{"compound": "orthorhombic F4 Ge1 Mn1", "space_group": "Pmn2₁", "method": "r2SCAN+U", "electron density-of-states effective mass [m0]": 1.2, "Nc at 300 K [cm^-3]": 3.4e+19, "separation between the lowest conduction band and the next one of the same spin [eV]": 0.01, "valence-band hole effective mass [m0]": 3.2, "mdh* [m0]": 4.2, "effective valence band density of states (300 K) [cm^-3]": 2.2e+20}
{"compound": "monoclinic Ba1 O6 Se2 Zn1", "space_group": "P2₁/c", "method": "r²SCAN", "electron density-of-states effective mass [m0]": 11, "Nc at 300 K [cm^-3]": 8.9e+20, "gap to the next-higher conduction band [eV]": 0.00, "valence-band hole effective mass [m0]": 4.3, "mdh* [m0]": 4.1, "effective valence band density of states (300 K) [cm^-3]": 2.1e+20}
{"compound": "tetragonal Al1 Cu2 Ga1 Te4", "space_group": "I-4", "method": "r2SCAN+rVV10", "electron density-of-states effective mass [m0]": 0.41, "Nc at 300 K [cm^-3]": 6.6e+18, "gap to the next-higher conduction band [eV]": 0.77, "valence-band hole effective mass [m0]": 0.50, "mdh* [m0]": 0.79, "effective valence band density of states (300 K) [cm^-3]": 1.7e+19}
{"compound": "cubic K₃AlF₆ (tripotassium hexafluoroaluminate)", "space_group": "Fm-3m", "method": "r²SCAN", "electron density-of-states effective mass [m0]": 0.56, "Nc at 300 K [cm^-3]": 1e+19, "gap to the next-higher conduction band [eV]": 2.66, "valence-band hole effective mass [m0]": 9.3, "mdh* [m0]": 25, "effective valence band density of states (300 K) [cm^-3]": 3.1e+21}
{"compound": "triclinic CuMoO₄ (cupric molybdate)", "space_group": "P-1", "method": "r²SCAN", "electron density-of-states effective mass [m0]": 13, "Nc at 300 K [cm^-3]": 1.2e+21, "separation between the lowest conduction band and the next one of the same spin [eV]": 0.00, "valence-band hole effective mass [m0]": 4.6, "mdh* [m0]": 7.0, "effective valence band density of states (300 K) [cm^-3]": 4.7e+20}
{"compound": "SrCdTc2O8", "space_group": "I-4", "method": "r²SCAN", "electron density-of-states effective mass [m0]": 0.83, "Nc at 300 K [cm^-3]": 1.9e+19, "separation between the lowest conduction band and the next one of the same spin [eV]": 0.27, "absolute energy difference between the majority- and minority-spin conduction band edges [eV]": 0.28, "valence-band hole effective mass [m0]": 7.0, "mdh* [m0]": 13}
{"compound": "monoclinic As1 Co1 O6 Zn2", "space_group": "C2/c", "method": "r2SCAN+U", "electron density-of-states effective mass [m0]": 4.5, "Nc at 300 K [cm^-3]": 2.4e+20, "gap to the next-higher conduction band [eV]": 0.00, "valence-band hole effective mass [m0]": 4.8, "mdh* [m0]": 7.0, "effective valence band density of states (300 K) [cm^-3]": 4.7e+20}
{"compound": "tetragonal SrHfO₃ (strontium hafnium oxide)", "space_group": "P4/mbm", "method": "r²SCAN", "electron density-of-states effective mass [m0]": 1.0, "Nc at 300 K [cm^-3]": 2.6e+19, "gap to the next-higher conduction band [eV]": 0.00, "valence-band hole effective mass [m0]": 1.8, "mdh* [m0]": 3.3, "effective valence band density of states (300 K) [cm^-3]": 1.5e+20}